[r2SCAN] ScWB4 in Immm: E_hull = 58 meV atom⁻¹, cohesive energy E_c = 6.80 eV atom⁻¹, D(E_F) = 0.27 per eV per atom, bare electronic specific heat coefficient γ = 3.90 mJ/(mol K²), mass per unit volume = 8.31 g/cm³, ΔE_f with SOC = -0.661 eV atom⁻¹
[r2SCAN] Ba2InGe2 in P4/mbm: E_hull = 125 meV atom⁻¹, cohesive energy E_c = 3.40 eV atom⁻¹, D(E_F) = 0.55 per eV per atom, bare electronic specific heat coefficient γ = 6.50 mJ/(mol K²), mass per unit volume = 5.73 g/cm³
[r2SCAN] Zr2PdAu in P4/mmm: E_hull = 91 meV atom⁻¹, cohesive energy E_c = 5.27 eV atom⁻¹, D(E_F) = 0.94 per eV per atom, bare electronic specific heat coefficient γ = 8.88 mJ/(mol K²), mass per unit volume = 10.71 g/cm³, ΔE_f with SOC = -0.569 eV atom⁻¹
[r2SCAN] Sc4AuSnO in Cmcm: E_hull = 77 meV atom⁻¹, cohesive energy E_c = 5.09 eV atom⁻¹, D(E_F) = 0.60 per eV per atom, bare electronic specific heat coefficient γ = 9.94 mJ/(mol K²), mass per unit volume = 6.26 g/cm³, ΔE_f with SOC = -1.448 eV atom⁻¹
[r2SCAN] Nb6C3N in R3: E_hull = 42 meV atom⁻¹, cohesive energy E_c = 7.37 eV atom⁻¹, D(E_F) = 0.56 per eV per atom, bare electronic specific heat coefficient γ = 13.2 mJ/(mol K²), mass per unit volume = 7.84 g/cm³
[r2SCAN] Sr2Au6GeSi in Pmmn: E_hull = 33 meV atom⁻¹, cohesive energy E_c = 3.81 eV atom⁻¹, D(E_F) = 0.39 per eV per atom, bare electronic specific heat coefficient γ = 9.2 mJ/(mol K²), mass per unit volume = 10.77 g/cm³, ΔE_f with SOC = -0.551 eV atom⁻¹
[r2SCAN] TiRhZn in P4mm: E_hull = 83 meV atom⁻¹, cohesive energy E_c = 4.45 eV atom⁻¹, D(E_F) = 0.28 per eV per atom, bare electronic specific heat coefficient γ = 1.95 mJ/(mol K²), mass per unit volume = 8.22 g/cm³
[r²SCAN+rVV10] BaAgAuSb2 in P4/nmm: E_hull = 0.0 meV atom⁻¹, cohesive energy E_c = 3.60 eV atom⁻¹, D(E_F) = 0.36 per eV per atom, bare electronic specific heat coefficient γ = 4.20 mJ/(mol K²), mass per unit volume = 8.56 g/cm³, ΔE_f with SOC = -0.642 eV atom⁻¹